First-principles data

Calculations on baddeleyite-type TaNO with DFT (PBEsol) yield a lowest optical phonon at the zone centre (negative if imaginary) of 130.7 cm⁻¹, a mean lattice thermal conductivity at 300 K of 25.68 W/(m K) and a mean lattice thermal conductivity at 300 K with a single isotope of each element of 25.70 W/(m K).

Calculations on ScGaAlN3 (I4mm) (at 7.5 GPa) with DFT (PBEsol) yield a lowest optical phonon at the zone centre (negative if imaginary) of 155.3 cm⁻¹, a mean lattice thermal conductivity at 300 K of 9.564 W/(m K), a lattice thermal conductivity across the c axis at 300 K of 10.84 W/(m K), a lattice thermal conductivity along the c axis at 300 K of 7.018 W/(m K) and a mean lattice thermal conductivity at 300 K with a single isotope of each element of 9.587 W/(m K).

Calculations on Mg2C3 (C2/m) (+3% biaxial strain in the (100) plane) with HSE06 hybrid DFT yield a lowest optical phonon at the zone centre (negative if imaginary) of 204.9 cm⁻¹.

Calculations on InAl2NAs2 (Imm2) (-0.75% biaxial strain in the (100) plane) with r2SCAN meta-GGA yield a lowest optical phonon at the zone centre (negative if imaginary) of 103.7 cm⁻¹.

Calculations on Cd2Cs2SPo2 (C2/m) (+3% uniaxial strain along [001]) with HSE06 hybrid DFT yield a lowest optical phonon at the zone centre (negative if imaginary) of 30.26 cm⁻¹.

With DFT (PBEsol), we obtain for Rh2AuTi3 (P4/mmm) a lowest optical phonon at the zone centre (negative if imaginary) of 65.71 cm⁻¹.

With SevenNet-l3i5 (machine-learned potential), we obtain for Sc3CuAs2Te2 (P-4m2) a lowest optical phonon at the zone centre (negative if imaginary) of 23.23 cm⁻¹.

With DFT (PBEsol), we obtain for Hf2ZrGa3Al6 (Fmmm) (+0.8% biaxial strain in the (001) plane) a lowest optical phonon at the zone centre (negative if imaginary) of 73.00 cm⁻¹.

Calculations on CuAl2-type NiTa2 (I4/mcm) (+1% biaxial strain in the (100) plane) with EAM (force field) yield a lowest optical phonon at the zone centre (negative if imaginary) of 72.34 cm⁻¹.

Calculations on FeO (P4_2/mmc) (on the lattice of CuO) with DFT (PBEsol) yield a lowest optical phonon at the zone centre (negative if imaginary) of 173.3 cm⁻¹.

Calculations on NbGaCN (P-6m2) with PET-MAD-S 1.6 (machine-learned potential) yield a lowest optical phonon at the zone centre (negative if imaginary) of 34.61 cm⁻¹.

With DFT (PBEsol), we obtain for MgCN2 (R-3m) (+1% uniaxial strain along [0001]) a lowest optical phonon at the zone centre (negative if imaginary) of 252.9 cm⁻¹.